Calculated properties

At the HSEsol level, Se5S (C2) shows a total magnetic moment of 0.00 μB/formula unit.
According to PBE+U, InFeO3 (Cmcm) has a total spin moment of 0.00 μB per formula unit.
According to r2SCAN+rVV10, KBi2CuS4 (Cmc2_1) has a total magnetic moment of 0.00 μB per formula unit.
At the r2SCAN+U level, LaCeTeF4 (P6_3mc) (remark: the magnetic order is undecided) shows a total magnetization of 1.00 μB per formula unit.
At the r2SCAN level, In5P3S3 (Pmm2) shows a total spin moment of 0.00 μB/formula unit.
At the r2SCAN level, AgCuGa2O4 (P-6m2) shows a magnetic moment of 0.00 μB/formula unit.
According to r2SCAN, Ba2LaUO6 (P21/c) (remark: the magnetic order is undecided) has a net magnetic moment of 1.0 μB/formula unit.
At the r2SCAN+rVV10 level, GdBi (Fm-3m) shows a magnetic moment of 0.00 μB per formula unit.
According to r2SCAN+rVV10, Ca5Ru (I4/m) has a magnetic moment of 0.00 μB per formula unit.
At the r2SCAN level, Ti3FePd2Al3 (P-62m) shows a net moment per formula unit of 1.56 μB.
At the r2SCAN+rVV10 level, chalcopyrite CuBSe2 shows a total spin moment of 0.00 μB/formula unit.
At the r2SCAN level, Ca2Ag2In (P4/mbm) shows a net moment per formula unit of 0.00 μB.
At the r2SCAN level, BaCl2·2H2O (C2/c) shows a total magnetic moment per formula unit of 0.00 μB.
At the r2SCAN level, Cr2MoFe6Si3 (Immm) (remark: another spin order may be lower) shows a net magnetic moment of 5.96 μB/formula unit.
At the revTPSS level, Hf2MnRu (Fm-3m) shows a net moment m per formula unit of 0.35 μB.
According to HSE06, MnSn2 (I4/mcm) has a magnetic moment of 3.8 μB/formula unit.